DFT (PBEsol) run on monoclinic BaSrPb2Se4 [P2/m, No. 10] finished: formation energy per atom = -1.28 eV/atom
DFT (r2SCAN) run on monoclinic Y6Pd2N [P21/c, No. 14] finished: formation energy per atom = -0.83 eV/atom
DFT (r2SCAN) run on trigonal Ti2HfCN2 [P-3m1, No. 164] finished: formation energy per atom = -1.64 eV/atom
hybrid DFT (HSE06) run on tetragonal SrCu2GeTe4 [I-42m, No. 121] (remark: doubtful: it includes the strain energy of another functional's geometry) finished: formation energy per atom = -0.53 eV/atom
DFT (PBEsol) run on vacancy-ordered double perovskite Cs2TeCl6 [Fm-3m] finished: formation energy per atom = -1.39 eV/atom
DFT (r2SCAN) run on Sr2RhO4 [I41/acd] finished: formation energy per atom = -2.22 eV/atom
DFT (r2SCAN) run on V2TaNbC4 [P2/m] finished: formation energy per atom = -0.62 eV/atom
SevenNet-l3i5 (machine-learned potential) run on MgSnHg2S4 [Cm] finished: formation energy per atom = -0.44 eV/atom
DFT-LDA run on trigonal InGa2Al3P6 [P3m1, No. 156] (remark: doubtful: it includes the strain energy of another functional's geometry) finished: formation energy per atom = -0.45 eV/atom
optPBE-vdW run on tetragonal HfCuNi [I4mm, No. 107] finished: formation energy per atom = -0.37 eV/atom
hybrid DFT (HSE06) run on monoclinic K4Au4SnGe [C2, No. 5] (remark: doubtful: it includes the strain energy of another functional's geometry) finished: formation energy per atom = -0.24 eV/atom
DFT (r2SCAN) run on monoclinic Li6ZnGe2 [C2/m, No. 12] finished: formation energy per atom = -0.34 eV/atom
DFT (r2SCAN) run on orthorhombic Y4ZnInO [Cmcm, No. 63] finished: formation energy per atom = -1.16 eV/atom
DFT (r2SCAN) run on tetragonal Ca2Ag3InAl4 [P-4m2, No. 115] finished: formation energy per atom = -0.27 eV/atom
hybrid DFT (HSE06) run on Ca2InNi2 [Immm] finished: formation energy per atom = -0.25 eV/atom
DFT (r2SCAN) run on rhombohedral Sc3MgAu4 [R-3m, No. 166] finished: formation energy per atom = -0.83 eV/atom
r2SCAN+rVV10 run on NaLiPo [P4/nmm] finished: formation energy per atom = -0.99 eV/atom
r2SCAN+rVV10 run on triclinic Cu2AsF [P1, No. 1] finished: formation energy per atom = -0.72 eV/atom
DFT (r2SCAN) run on tetragonal MgCo2Ga [P4/mmm, No. 123] finished: formation energy per atom = 0.01 eV/atom
DFT (r2SCAN) run on tetragonal MgTiAgIn [P4mm, No. 99] finished: formation energy per atom = -0.11 eV/atom
r2SCAN+rVV10 run on tetragonal SrCoGe [P4/nmm, No. 129] finished: formation energy per atom = -0.36 eV/atom
DFT (r2SCAN) run on NaHSeO4 [P21/c] finished: formation energy per atom = -1.15 eV/atom [experiment: NaHSeO4 (phase not stated): formation enthalpy -821.4 kJ/mol, or -1.2162 eV/atom (298 K)]
SCAN run on tetragonal LiSrP [P4/nmm, No. 129] (remark: doubtful: it includes the strain energy of another functional's geometry) finished: formation energy per atom = -1.14 eV/atom
DFT (r2SCAN) run on monoclinic Pd8Te2S [C2/m, No. 12] finished: formation energy per atom = -0.21 eV/atom
r2SCAN+rVV10 run on orthorhombic NbV2P [Cmcm, No. 63] finished: formation energy per atom = -0.80 eV/atom
DFT (r2SCAN) run on RuO(SO4) [C2/c] finished: formation energy per atom = -1.21 eV/atom
DFT (r2SCAN) run on orthorhombic Y2Mg2O5 [Pnnm, No. 58] finished: formation energy per atom = -3.37 eV/atom
r2SCAN+rVV10 run on monoclinic YCu5S4 [P2/m, No. 10] finished: formation energy per atom = -0.75 eV/atom
BEEF-vdW, with its ensemble's spread run on rock-salt LaS [Fm-3m] finished: formation energy per atom = -2.18 eV/atom [experiment: formation enthalpy -456 kJ/mol, or -2.363 eV/atom (298 K)]
DFT-LDA run on monoclinic Cu3Ag3Sn2Bi2 [Pm, No. 6] finished: formation energy per atom = 0.13 eV/atom
DFT (r2SCAN) run on orthorhombic BaO2 [Pnma, No. 62] finished: formation energy per atom = -2.06 eV/atom [experiment: BaO2 (I4/mmm): formation enthalpy -634 kJ/mol (298 K)]
DFT (PBEsol) run on orthorhombic Ba4Ag3AuAs2P2 [Imm2, No. 44] (remark: doubtful: it relaxed to a cell whose proportions differ from the given one's by over 8%) finished: formation energy per atom = -0.83 eV/atom